{"formula": "tetragonal Co1 O4 Sb1", "sg": "I4₁md, tetragonal", "case": "double counting: following, kelvin: 600", "xc": "PBEsol+DMFT at 600 K, paramagnetic", "gap of the paramagnet by DMFT [eV]": 2.0, "paramagnet's largest lasting local moment along one axis by DMFT [μB]": 3.7, "largest instantaneous local moment along one axis by DMFT [μB]": 3.75}
{"formula": "triclinic Fe1 O3 Zn1", "sg": "P1̄, triclinic", "case": "double counting: following, kelvin: 600", "xc": "PBEsol+DMFT at 600 K, paramagnetic", "gap of the paramagnet by DMFT [eV]": 0.6, "paramagnet's largest lasting local moment along one axis by DMFT [μB]": 3.9, "largest instantaneous local moment along one axis by DMFT [μB]": 3.97}
{"formula": "monoclinic Ba2 Co1 Mn1 O6", "sg": "C2/m, monoclinic", "case": "double counting: following, kelvin: 600", "xc": "PBEsol+DMFT at 600 K, paramagnetic", "gap of the paramagnet by DMFT [eV]": 0.4, "paramagnet's largest lasting local moment along one axis by DMFT [μB]": 2.9, "largest instantaneous local moment along one axis by DMFT [μB]": 3.09}
{"formula": "monoclinic Cl6 Li2 Tc1", "sg": "C2/m, monoclinic", "case": "double counting: following, kelvin: 600", "xc": "PBEsol+DMFT at 600 K, paramagnetic", "gap of the paramagnet by DMFT [eV]": 0.4, "paramagnet's largest lasting local moment along one axis by DMFT [μB]": 2.7, "largest instantaneous local moment along one axis by DMFT [μB]": 3.00}
{"formula": "orthorhombic Fe1 Na2 Po2", "sg": "Ibam, orthorhombic", "case": "double counting: following, kelvin: 600", "xc": "PBEsol+DMFT at 600 K, paramagnetic", "gap of the paramagnet by DMFT [eV]": 0.0, "paramagnet's largest lasting local moment along one axis by DMFT [μB]": 3.8, "largest instantaneous local moment along one axis by DMFT [μB]": 3.83}
{"formula": "perovskite calcium ferrate(IV)", "sg": "Pnma, orthorhombic", "case": "double counting: following, kelvin: 600", "xc": "PBEsol+DMFT at 600 K, paramagnetic", "gap of the paramagnet by DMFT [eV]": 0.4, "paramagnet's largest lasting local moment along one axis by DMFT [μB]": 4.2, "largest instantaneous local moment along one axis by DMFT [μB]": 4.29}
{"formula": "monoclinic Co2 Mg5 O7", "sg": "C2/m, monoclinic", "case": "double counting: following, kelvin: 600", "xc": "PBEsol+DMFT at 600 K, paramagnetic", "gap of the paramagnet by DMFT [eV]": 4.3, "paramagnet's largest lasting local moment along one axis by DMFT [μB]": 2.9, "largest instantaneous local moment along one axis by DMFT [μB]": 2.89}
{"formula": "orthorhombic cobalt metaborate", "sg": "Imm2, orthorhombic", "case": "double counting: following, kelvin: 600", "xc": "PBEsol+DMFT at 600 K, paramagnetic", "gap of the paramagnet by DMFT [eV]": 5.2, "paramagnet's largest lasting local moment along one axis by DMFT [μB]": 2.9, "largest instantaneous local moment along one axis by DMFT [μB]": 2.92}
{"formula": "orthorhombic Co1 Na2 S2", "sg": "Ibam, orthorhombic", "case": "double counting: following, kelvin: 600", "xc": "PBEsol+DMFT at 600 K, paramagnetic", "gap of the paramagnet by DMFT [eV]": 2.3, "paramagnet's largest lasting local moment along one axis by DMFT [μB]": 2.7, "largest instantaneous local moment along one axis by DMFT [μB]": 2.79}
{"formula": "monoclinic B2 Mn1 O4", "sg": "Pc, monoclinic", "case": "double counting: following, kelvin: 600", "xc": "PBEsol+DMFT at 600 K, paramagnetic", "gap of the paramagnet by DMFT [eV]": 6.3, "paramagnet's largest lasting local moment along one axis by DMFT [μB]": 4.9, "largest instantaneous local moment along one axis by DMFT [μB]": 4.88}
{"formula": "Mn3WO6", "sg": "R3", "case": "double counting: following, kelvin: 600", "xc": "PBEsol+DMFT at 600 K, paramagnetic", "gap of the paramagnet by DMFT [eV]": 2.8, "paramagnet's largest lasting local moment along one axis by DMFT [μB]": 4.8, "largest instantaneous local moment along one axis by DMFT [μB]": 4.85}
{"formula": "monoclinic Cl4 Mg1 Mn1", "sg": "P2/m, monoclinic", "case": "double counting: following, kelvin: 600", "xc": "PBEsol+DMFT at 600 K, paramagnetic", "gap of the paramagnet by DMFT [eV]": 5.4, "paramagnet's largest lasting local moment along one axis by DMFT [μB]": 4.9, "largest instantaneous local moment along one axis by DMFT [μB]": 4.87}
{"formula": "cubic Co1 Rh2 Se4", "sg": "Fd3̄m, cubic", "case": "double counting: following, kelvin: 600", "xc": "PBEsol+DMFT at 600 K, paramagnetic", "gap of the paramagnet by DMFT [eV]": 0.5, "paramagnet's largest lasting local moment along one axis by DMFT [μB]": 2.7, "largest instantaneous local moment along one axis by DMFT [μB]": 2.82}
{"formula": "monoclinic Fe3 O8 Sr3", "sg": "Cm, monoclinic", "case": "double counting: following, kelvin: 600", "xc": "PBEsol+DMFT at 600 K, paramagnetic", "gap of the paramagnet by DMFT [eV]": 0.5, "paramagnet's largest lasting local moment along one axis by DMFT [μB]": 4.5, "largest instantaneous local moment along one axis by DMFT [μB]": 4.59}
{"formula": "Li2FeSe2", "sg": "Ibam", "case": "double counting: following, kelvin: 600", "xc": "PBEsol+DMFT at 600 K, paramagnetic", "gap of the paramagnet by DMFT [eV]": 1.2, "paramagnet's largest lasting local moment along one axis by DMFT [μB]": 3.7, "largest instantaneous local moment along one axis by DMFT [μB]": 3.77}
{"formula": "orthorhombic caesium manganate", "sg": "Pnma, orthorhombic", "case": "double counting: following, kelvin: 600", "xc": "PBEsol+DMFT at 600 K, paramagnetic", "gap of the paramagnet by DMFT [eV]": 0.0, "paramagnet's largest lasting local moment along one axis by DMFT [μB]": 0.9, "largest instantaneous local moment along one axis by DMFT [μB]": 1.90}